Calculations on the SrMg2As2(0001)/XeF2(110) heterointerface with r2SCAN+rVV10 with HSE06 band edges yield a valence band lineup (SrMg2As2 measured from XeF2) of 2.09 eV and a conduction band lineup (SrMg2As2 measured from XeF2) of 0.0667 eV.
With r2SCAN+rVV10 with HSE06 band edges, we obtain for I-42d CuBSe2(101) on I41/amd In2S3(001) a valence band lineup (CuBSe2 measured from In2S3) of 1.80 eV and a conduction band lineup (CuBSe2 measured from In2S3) of 2.22 eV.